Calculated properties

compound  symmetry  theory  result
Au2Pd3Ti2  C2/m  r²SCAN  energy above hull 84 meV/atom; cohesive energy 4.59 eV/atom; states at Fermi level 0.65 per eV per atom; unenhanced Sommerfeld coefficient 10.64 mJ/(mol K²); density 12.12 g/cm³; formation energy with spin-orbit coupling -0.533 eV/atom
NiPd9Sn2  P4/mmm  r²SCAN  energy above hull 49 meV/atom; cohesive energy 4.31 eV/atom; states at Fermi level 0.66 per eV per atom; unenhanced Sommerfeld coefficient 18.7 mJ/(mol K²); density 11.25 g/cm³; formation energy with spin-orbit coupling -0.296 eV/atom
Zn2Pt5Si  Pbam  r²SCAN  energy above hull 15 meV/atom; cohesive energy 5.11 eV/atom; states at Fermi level 0.19 per eV per atom; unenhanced Sommerfeld coefficient 3.60 mJ/(mol K²); density 16.4 g/cm³; formation energy with spin-orbit coupling -0.571 eV/atom
HgPtLi4Ge2  P-4m2  r²SCAN  energy above hull 0.0 meV/atom; cohesive energy 3.03 eV/atom; states at Fermi level 0.24 per eV per atom; unenhanced Sommerfeld coefficient 4.56 mJ/(mol K²); density 7.89 g/cm³; formation energy with spin-orbit coupling -0.511 eV/atom
Y2PI2  P-3m1  r2SCAN+rVV10  energy above hull 0.0 meV/atom; cohesive energy 4.80 eV/atom; states at Fermi level 0.28 per eV per atom; unenhanced Sommerfeld coefficient 3.30 mJ/(mol K²); density 5.03 g/cm³; formation energy with spin-orbit coupling -1.760 eV/atom
Co3Si  Fm-3m  r²SCAN  energy above hull 0.0 meV/atom; cohesive energy 4.95 eV/atom; states at Fermi level 0.70 per eV per atom; unenhanced Sommerfeld coefficient 6.64 mJ/(mol K²); density 7.99 g/cm³
BeIr2Ti  Fm-3m  r²SCAN  energy above hull 0.0 meV/atom; cohesive energy 6.57 eV/atom; states at Fermi level 0.018 per eV per atom; unenhanced Sommerfeld coefficient 0.16 mJ/(mol K²); density 14.13 g/cm³; formation energy with spin-orbit coupling -0.872 eV/atom
A-site-ordered perovskite Mn4Cu3DyO12  -  r2SCAN+U  energy above hull 4 meV/atom; states at Fermi level 0.14 per eV per atom; unenhanced Sommerfeld coefficient 6.8 mJ/(mol K²); density 6.65 g/cm³; net moment without 4f moments 10.00 μB per formula unit
ordered Hf0.5Zr1.5Cu  P4mm  r²SCAN  energy above hull 0.0 meV/atom; cohesive energy 5.34 eV/atom; states at Fermi level 0.48 per eV per atom; unenhanced Sommerfeld coefficient 3.42 mJ/(mol K²); density 8.39 g/cm³; formation energy with spin-orbit coupling -0.137 eV/atom
CuRh15Fe4  P4/mmm  r²SCAN  energy above hull 40 meV/atom; cohesive energy 5.28 eV/atom; states at Fermi level 0.88 per eV per atom; unenhanced Sommerfeld coefficient 41.8 mJ/(mol K²); density 11.31 g/cm³
Al3NiSc  P2_1/m  r²SCAN  energy above hull 49 meV/atom; cohesive energy 4.45 eV/atom; states at Fermi level 0.41 per eV per atom; unenhanced Sommerfeld coefficient 4.85 mJ/(mol K²); density 3.80 g/cm³
Sn3RhLa  P2/m  r²SCAN  energy above hull 26 meV/atom; cohesive energy 4.51 eV/atom; states at Fermi level 0.48 per eV per atom; unenhanced Sommerfeld coefficient 5.65 mJ/(mol K²); density 7.73 g/cm³; formation energy with spin-orbit coupling -0.682 eV/atom
Ti8C3As2N3  P-3m1  r²SCAN  energy above hull 69 meV/atom; cohesive energy 6.35 eV/atom; states at Fermi level 0.36 per eV per atom; unenhanced Sommerfeld coefficient 13.6 mJ/(mol K²); density 5.58 g/cm³
GaPtMnV  F-43m  r²SCAN  energy above hull 0.0 meV/atom; cohesive energy 4.70 eV/atom; states at Fermi level 0.33 per eV per atom; unenhanced Sommerfeld coefficient 3.12 mJ/(mol K²); density 10.71 g/cm³; formation energy with spin-orbit coupling -0.587 eV/atom
LaCa2Si6  P6/mmm  r²SCAN  energy above hull 72 meV/atom; cohesive energy 4.46 eV/atom; states at Fermi level 0.52 per eV per atom; unenhanced Sommerfeld coefficient 10.89 mJ/(mol K²); density 3.42 g/cm³
AgCa2Ge  P4/mmm  r²SCAN  energy above hull 107 meV/atom; cohesive energy 3.19 eV/atom; states at Fermi level 0.35 per eV per atom; unenhanced Sommerfeld coefficient 3.28 mJ/(mol K²); density 4.47 g/cm³
Y2CoCuC  P4/mmm  r²SCAN  energy above hull 1 meV/atom; cohesive energy 5.21 eV/atom; states at Fermi level 0.42 per eV per atom; unenhanced Sommerfeld coefficient 5.00 mJ/(mol K²); density 5.91 g/cm³
Ti4CrSe8  C2/m  r²SCAN  energy above hull 0.0 meV/atom; cohesive energy 4.52 eV/atom; states at Fermi level 0.37 per eV per atom; unenhanced Sommerfeld coefficient 11.3 mJ/(mol K²); density 5.31 g/cm³
BiLa4As2P  P2/m  r2SCAN+rVV10  energy above hull 47 meV/atom; cohesive energy 5.29 eV/atom; states at Fermi level 0.04 per eV per atom; unenhanced Sommerfeld coefficient 0.80 mJ/(mol K²); density 6.40 g/cm³; formation energy with spin-orbit coupling -1.654 eV/atom
Ga5AuMg6  Cmmm  r²SCAN  energy above hull 49 meV/atom; cohesive energy 2.53 eV/atom; states at Fermi level 0.30 per eV per atom; unenhanced Sommerfeld coefficient 8.4 mJ/(mol K²); density 5.21 g/cm³; formation energy with spin-orbit coupling -0.205 eV/atom
ZrIn3Sc3Se8  R-3m  r2SCAN+rVV10  energy above hull 26 meV/atom; cohesive energy 4.62 eV/atom; states at Fermi level 0.02 per eV per atom; unenhanced Sommerfeld coefficient 0.8 mJ/(mol K²); density 5.10 g/cm³
Mg23Y6As  Fm-3m  r²SCAN  energy above hull 0.0 meV/atom; cohesive energy 2.44 eV/atom; states at Fermi level 0.56 per eV per atom; unenhanced Sommerfeld coefficient 39.9 mJ/(mol K²); density 2.66 g/cm³
V2TaZrGe2  P4mm  r²SCAN  energy above hull 23 meV/atom; cohesive energy 5.72 eV/atom; states at Fermi level 0.42 per eV per atom; unenhanced Sommerfeld coefficient 5.88 mJ/(mol K²); density 8.98 g/cm³; formation energy with spin-orbit coupling -0.592 eV/atom
Pd2PtAu9  P4/mmm  r²SCAN  energy above hull 16 meV/atom; cohesive energy 3.77 eV/atom; states at Fermi level 0.33 per eV per atom; unenhanced Sommerfeld coefficient 9.4 mJ/(mol K²); density 17.89 g/cm³; formation energy with spin-orbit coupling -0.051 eV/atom